Simulation summary

Zn2H4C(CO3)2 [Cm] / PBEsol / unit cell volume 295.2 Å³ / number of formula units Z 2 / volume per atom 9.840 Å³
L12 Ni3Fe [Pm-3m] / AM05 / unit cell volume (Z = 1) 42.24 Å³ / volume per atom 10.56 Å³
Mg2Si [P4/nmm] / r2SCAN / unit cell volume 119.5 Å³ / number of atoms in the cell 6
La2RhSe [R-3m] / r2SCAN+rVV10 / unit cell volume (hexagonal axes) 328.3 Å³ / number of atoms in the cell 12
SrGe2 [Cmmm] / r2SCAN / unit cell volume 154.4 Å³ / number of formula units Z 2
Sc2InGa3N6 [Pm] / r2SCAN+D3(BJ)-ATM / unit cell volume 126.4 Å³ / number of atoms in the cell 12
Ca2PtRhO6 [P21/c] / r2SCAN / unit cell volume 225.0 Å³ / number of formula units Z 2 / volume per atom 11.25 Å³
MoTeSe [P63mc] / rev-vdW-DF2 / unit cell volume 136.6 Å³ / number of formula units Z 2 / volume per atom 22.77 Å³
TiMoAl2 [P4/mmm] / PBE / unit cell volume 63.04 Å³ / number of formula units Z 1
NaScH4 [Cmcm] / GAM / unit cell volume 314.4 Å³ / number of formula units Z 4 / volume per atom 13.10 Å³
Li2TiS3 [R-3] / r2SCAN / unit cell volume (hexagonal axes, Z = 6) 588.2 Å³ / volume per atom 16.34 Å³
β-Li3PO4 / MACE-MPA-0+D3(BJ) (machine-learned potential) / unit cell volume 155.6 Å³ / number of formula units Z 2
Ca3ZnO [Pm-3m] / r2SCAN / unit cell volume (5 atoms) 110.8 Å³ / volume per atom 22.16 Å³
Zn6B2C3O3 [Pmm2] / MACE-MPA-0 (machine-learned potential) / unit cell volume (14 atoms) 162.6 Å³
ScNi3Si2 [C2/m] / r2SCAN / unit cell volume 468.0 Å³ / number of atoms in the cell 36 / volume per atom 13.00 Å³
ScGa2 [Cmcm] / BEEF-vdW / unit cell volume 223.4 Å³ / number of atoms in the cell 12 / volume per atom 18.62 Å³
MgTaCu2 [Fm-3m] / PET-OMAD-S (machine-learned potential) / unit cell volume (Z = 4) 230.7 Å³ / volume per atom 14.42 Å³
Rb2LiHg3F12 [C2] / r2SCAN / unit cell volume (36 atoms) 669.6 Å³ / volume per atom 18.60 Å³
BeZnS2 [R3m] / PBEsol / unit cell volume (hexagonal axes, 12 atoms) 199.7 Å³
HgMnGa4S8 [P-4] / r2SCAN / unit cell volume (Z = 1) 313.5 Å³
Ba8Fe3N8 [C2/m] / r2SCAN / unit cell volume 842.8 Å³ / number of atoms in the cell 38
SnHfBr6 [C2/m] / r2SCAN+rVV10 / unit cell volume 520.1 Å³ / number of atoms in the cell 16
2H beta-GaSe / HSE06+D3 / unit cell volume 189.4 Å³ / number of formula units Z 4
Ti4AlC2O [P-6m2] / MACE-MPA-0 (machine-learned potential) / unit cell volume (8 atoms) 95.46 Å³
MnRuP4 [P2/m] / SevenNet-l3i5 (machine-learned potential) / unit cell volume 84.62 Å³ / number of atoms in the cell 6 / volume per atom 14.10 Å³
Ba2VO4Cl [Pbcm] / r2SCAN / unit cell volume (Z = 4) 655.0 Å³
Hg2Zn7CdS4Se6 [Cm] / PBEsol / unit cell volume (40 atoms) 915.5 Å³
TiMoN2 [P63/mmc] / SevenNet-l3i5 (machine-learned potential) / unit cell volume (8 atoms) 80.43 Å³
CsInUTe3 [P21/m] / r2SCAN+rVV10 / unit cell volume 471.4 Å³ / number of formula units Z 2
CaLaCd2 [Fm-3m] / r2SCAN / unit cell volume (16 atoms) 465.8 Å³ / volume per atom 29.11 Å³
SnGeSi [Cm] / GFN1-xTB (tight binding) / unit cell volume 309.6 Å³ / number of formula units Z 4 / volume per atom 25.80 Å³
InGaAlSb2As [Cc] / PBEsol / unit cell volume 679.5 Å³ / number of atoms in the cell 24 / volume per atom 28.31 Å³